Calculated properties

At the r²SCAN+rVV10 level, C$_{20}$H$_{22}$N$_{2}$O$_{10}$ (space group P$\bar{1}$, #2) shows an effective mass of holes at an angle of 5° to [1$\bar{1}$0] of 16 m_e and a m* of holes at 26° from the a-axis of 46 m_e.
At the r²SCAN+rVV10 level, Ba2GaSiP (space group P21/m) shows an E$_{f}$ of -0.8 eV atom⁻¹.
At the r²SCAN level, YMn2Ga2C (space group P4/mmm) (-2% uniaxial strain along [100]) shows a frequency of the lowest Γ-point optical mode (negative values denote imaginary frequencies) of 142.7 cm-1.
At the phonons alone in r²SCAN, at 300 K level, Zr$_{3}$Zn$_{3}$N (space group Fd$\bar{3}$m, #227) shows a conduction-electron mean free path at room temperature calculated with r2SCAN plus any correction for spin-orbit interaction of 3.0 nm and a phonon contribution to the electrical resistivity at room temperature at the r2SCAN level, with any spin-orbit coupling (SOC) correction included of 127.89 micro-ohm cm.
According to GGA-PBEsol, copper on the magnesium site (site 1 of 2) in Mg$_{3}$HfZr$_{12}$ (space group P4/mmm, #123) (on 1 of 6 sublattice sites) has a ΔE$_{sub}$ of 0.2 eV.
According to r²SCAN+U, Ag2UBr6 (space group R-3) has a conduction-band density-of-states effective mass of 14 m_e, an electron effective density of states (Nc) at room temperature of 1.3e+21 cm^-3, a separation between the lowest conduction band and the next one of the same spin of 0.00 eV, an energy of the opposite-spin conduction band minimum above the CBM of 1.03 eV, a hole eff. mass of 3.6 m_e and a m$_{h}$* (DOS) of 5.8 m_e.
At the r²SCAN shifted to the HSE06 gap level, Ba$_{4}$TiIrO$_{8}$ (space group Cmmm, #65) shows a theoretical onset energy in excess of the band gap E$_{g}$ of 0.37 eV, an energy at which direct absorption first reaches 10 per micrometre of 3.24 eV, a direct-transition absorption coefficient α(589 nm) of 0.18 per μm and an ideal solar cell efficiency for a 0.5 μm thick absorber with direct absorption only of 12.9 %.
According to r²SCAN, calcium tartrate (space group C222$_{1}$, #20) has a conduction-band density-of-states effective mass of 6.6 m_e, an electron effective density of states (Nc) at room temperature of 4.3e+20 cm^-3, an energy distance from the lowest conduction band to the next of 0.00 eV, a hole eff. mass of 7.6 m_e, a m$_{h}$* (DOS) of 8.9 m_e and a 300 K effective density of valence-band states N$_{V}$ of 6.6e+20 cm^-3.
At the WC level, the (001) face of KHgSe (space group C2/m, #12) (film thickness 7.2 Å) shows a theoretical bandgap of 0.9 eV.
At the r²SCAN level, YNi3Al2 (space group P6/mmm) shows a ratio of bulk to shear moduli (K/G) of 1.90, a longitudinal wave velocity of 6.22 km s⁻¹, a transverse wave speed c$_{T}$ of 3.45 km s⁻¹, a Debye velocity of 3.85 km s⁻¹, a Debye temperature θ$_{D}$ of 467 K and a minimum phonon thermal conductivity of 1.2 W/m·K.
At the LDA level, Cs$_{3}$RbCd$_{2}$Sn$_{2}$Te$_{8}$ (space group P222, #16) shows a m$_{e}$* of 0.37 m_e.
According to r²SCAN, Y$_{5}$BS$_{4}$ (space group I4/m, #87) has an interband imaginary permittivity ε″ at 3 eV of 4.8 and an interband imaginary permittivity ε″ at 5 eV of 4.9.